compound & symmetry & system & functional & remark & result \\
\hline
Pu$_{3}$O$_{5}$N & C2/c, #15 & - & DFT-r2SCAN & - & spontaneous magnetization 1.10 T; Fermi-level spin polarization 100 % \\
SrMg$_{2}$P$_{2}$O$_{8}$ & P$\bar{3}$, #147 & - & DFT-r2SCAN & - & slope of the CB edge energy vs. temperature at T = 300 K in a fixed cell -0.48 meV/K; zero-point renormalization of the conduction band minimum at fixed lattice parameters -231 meV; conduction band edge shift at 300 K (fixed lattice) -321 meV \\
Pt$_{5}$WV$_{4}$ & P4/mmm, #123 & - & DFT-r2SCAN & - & G-modulus 137 GPa; tensile modulus 340 GPa; Poisson's ratio σ 0.24; ρ$_{calc}$ 15.6 g cm⁻³; bulk modulus (K) 221 GPa; A^U 1.1 \\
tetragonal zircon BVO & I4$_{1}$/amd, #141 & $\mathrm{Cl_{O}}$ center & DFT-HSE06 & further charges may be stable & (+/0) thermodynamic transition level above the valence band edge 2.39 eV; (+/0) thermodynamic transition level below the conduction band edge 1.35 eV \\
Ru$_{5}$TiSi$_{4}$ & P4/mmm, #123 & - & DFT-r2SCAN & - & d$_{NN}$(Ru–Si) 2.51 angstrom; d$_{NN}$(Ti–Ru) 2.62 angstrom \\
Al$_{0.1875}$Ga$_{0.8125}$N/In$_{0.1875}$Al$_{0.6875}$Ga$_{0.125}$N grown on Al$_{0.1875}$Ga$_{0.8125}$N(0001) & - & - & HSE06+SOC & - & conduction-band offset (In$_{0.1875}$Al$_{0.6875}$Ga$_{0.125}$N minus Al$_{0.1875}$Ga$_{0.8125}$N) 0.00760 eV; calculated energy gap of Al$_{0.1875}$Ga$_{0.8125}$N 3.60 eV; calculated energy gap of In$_{0.1875}$Al$_{0.6875}$Ga$_{0.125}$N 3.80 eV \\
BaSr$_{3}$O$_{8}$ & Cmmm, #65 & (100) surface plane & band alignment in G0W0 (on r2SCAN's bands) & from the mean of two faces 0.4 eV apart; the crystal distorts in a learned potential & E$_{vac}$ − E$_{VBM}$ (G0W0, lowest-energy surface) 6.63 eV; G0W0 electron affinity of the most stable surface 1.12 eV \\
Er$_{2}$BaSi$_{3}$O$_{10}$ & P2$_{1}$/m, #11 & - & DFT-HSE06 & - & electronic dielectric constant 2.94; n 1.72; n$_{max}$ − n$_{min}$ 0.025; below-gap reflectance 0.069; electronic polarisability 20.0 Å³ per formula unit \\
NbV5Sb2 & P-4m2 & - & DFT-r2SCAN & - & magnetic moment per atom 0.0 μ_B/atom \\
Al$_{5}$InAs$_{5}$Sb & Cm, #8 & uniaxial strain ∥ [010]: +1.6% & WC & - & calculated E$_{g}$^dir 0.951 eV \\
RbSrCaO6I & R3 & at 10 GPa & r2SCAN+D4 & - & lowest Γ-point phonon frequency excluding acoustic modes (imaginary reported as negative) 105.8 cm^-1; mean high-frequency relative permittivity 3.179; zero-frequency electronic refractive index (directional average) 1.783; optical anisotropy Δn (n$_{e}$ − n$_{o}$) -0.006 \\
ZnFe$_{2}$Zr$_{2}$ & Immm, #71 & - & DFT-r2SCAN & - & Zr 4d projected DOS at the Fermi level (states/eV per Zr atom) 1.03; Fe 3d projected DOS at the Fermi level (states/eV per Fe atom) 0.66; Zn 3d projected DOS at the Fermi level (states/eV per Zn atom) 0.019 \\